Calculated properties

## Sc2Pt3Si2 (Pbam)
DFT (r2SCAN) results
elastic tensor component C44: 102 GPa
elastic tensor component C55: 106 GPa
elastic tensor component C66: 110 GPa

## tetragonal Zr2TiAgN (P4/mmm)
DFT (r2SCAN) results
magnitude of the N quadrupole coupling constant: 0.482 MHz
highest ν_NQR(N): 0.371 MHz

## tetragonal CaPt2ZnSi (P4/nmm)
hybrid DFT (HSE06) results
theoretical band-gap energy: 0.00 eV

## TbPS4 (I41/acd)
DFT (r2SCAN) results
first-neighbor distance r(P–S): 2.03 Å
first-neighbor distance r(Tb–S): 2.83 Å

## monoclinic La8Ga2Sb (C2/m)
DFT (r2SCAN) results
principal EFG component V_zz at the Ga site: 2.07 ×10²¹ V/m²
EFG asymmetry (Ga): 0.48
magnitude of the Ga quadrupole coupling constant: 8.55 MHz
highest ν_NQR(Ga): 4.43 MHz
principal EFG component V_zz at the Sb site: -4.87 ×10²¹ V/m²
EFG asymmetry (Sb): 0.75

## orthorhombic BaIrGa2 (Cmcm)
DFT (r2SCAN) results
V/N: 23.3 Å^3/atom

## monoclinic Cs2Rb2AsI (Cm)
optB88-vdW results
remark: doubtful: it includes the strain energy of another functional's geometry
Cs4AsI–Rb4AsI mixing energy (R-3m endmembers as reference): 5.991 meV/atom

## TlFeBr3 (Pnma)
r²SCAN+U+rVV10 results
elastic tensor component C11: 34.9 GPa
elastic tensor component C12: 21.8 GPa
elastic tensor component C13: 23.3 GPa
elastic tensor component C22: 49.1 GPa
elastic tensor component C23: 19.1 GPa
elastic tensor component C33: 43.7 GPa

## orthorhombic Rb4OF2 (Pbam)
r²SCAN+rVV10 results
effective mass of electrons: 0.46 m_0

## Zr3Ru2Pt (P4/mmm), +3% biaxial strain in the (001) plane
DFT (r2SCAN) results
lattice constant a: 3.347 Å
length of lattice vector c: 9.640 Å
mass per unit volume: 10.32 g/cm³
mean nearest-neighbor separation: 2.851 Å
distance from platinum to the closest atom in its first coordination shell: 2.878 Å
maximum first-shell bond length around platinum: 3.347 Å

## tetragonal MnNi4Pt4 (I4/mmm)
DFT (r2SCAN) results
resistivity–mean free path product along the worst axis: 9.98 ×10⁻¹⁶ Ω m²
current spin polarisation P: 48 %

## CaSn3 (Pm-3m)
DFT (r2SCAN) results
absorptive part of the interband relative permittivity at 0.5 eV: 203
absorptive part of the interband relative permittivity at 0.75 eV: 140
absorptive part of the interband relative permittivity at 1 eV: 87
absorptive part of the interband relative permittivity at 1.25 eV: 47
absorptive part of the interband relative permittivity at 1.5 eV: 39
absorptive part of the interband relative permittivity at 2 eV: 19